Simulation summary

At the r²SCAN+D4 level, Ge2SeS in Pmn2_1 shows a unit cell volume of 181.0 Å³, a number of formula units Z of 2 and a volume per atom of 22.62 Å³.
At the LDA level, Bi4O4TeS in Cmmm shows a unit cell volume (Z = 2) of 366.4 Å³.